Computed values

| formula | space group | method | result |
|---|---|---|---|
| AlNaPH | P6$_{3}$mc | PET-OMat-S (machine-learned potential) | unit cell volume (8 atoms) 141.9 Å³ |
| SiSe$_{2}$ | I$\bar{4}$2d | GGA-PBEsol | unit cell volume (12 atoms) 304.5 Å³; volume per atom 25.38 Å³ |
| AuZnAl4 | I41/amd | SevenNet-0 (machine-learned potential) | volume of the conventional unit cell 442.0 Å³; number of atoms in the cell 24; volume per atom 18.42 Å³ |
| Y$_{5}$Si$_{2}$Bi$_{2}$ | Cmce | r2SCAN+rVV10 | unit-cell volume 958.7 Å³; number of formula units Z 4; volume per atom 26.63 Å³ |